Calculated properties

- K2LiAlH6 (space group Fm-3m): r2SCAN net moment per formula unit 0.00 μB
- O13U5 (space group Pmmm, No. 47): r²SCAN+U net moment per formula unit 0.00 μB
- Ag6SnZn (space group Pmm2, No. 25): r2SCAN net moment per formula unit 0.00 μB
- GeLi2Ni (space group F-43m, No. 216): r²SCAN+rVV10 net moment per formula unit 0.00 μB
- UPuO4 (space group P4/mmm): r2SCAN net moment per formula unit 6.0 μB
- CaMnO3 (space group Cmcm, No. 63): HSE06 (remark: other calculations of this phase find no net moment) net moment per formula unit 3.0 μB
- Li4NiO6Ti (space group C2, No. 5): r²SCAN+U net moment per formula unit 0.00 μB
- corundum-type Ti2O3 (space group R-3c): rev-vdW-DF2 net moment per formula unit 0.00 μB